Formula & Space group & Theory & Result \\
\hline
Ti₄AsPN₂ & P6̄m2, No. 187 & r2SCAN meta-GGA & As-site V_zz -7.69 ×10²¹ V/m²; EFG asymmetry parameter η at the As site 0.00; absolute value of the nuclear quadrupole coupling constant of arsenic 57.8 MHz; highest ν_NQR(As) 28.9 MHz; P-site V_zz -2.54 ×10²¹ V/m²; EFG asymmetry parameter η at the P site 0.00 \\
Tl₆TeI₂Cl₂ & C2/m, No. 12 & r2SCAN+rVV10 & Cl-site V_zz -2.67 ×10²¹ V/m²; EFG asymmetry parameter η at the Cl site 0.25; absolute value of the nuclear quadrupole coupling constant of chlorine 5.28 MHz; highest ν_NQR(Cl) 2.67 MHz \\